Computed values

formula  symmetry  functional  DOS within ~0.2 eV of E_F [states/eV per atom]
cubic BiAuCa  F-43m, #216  r2SCAN+D3(BJ)  0.093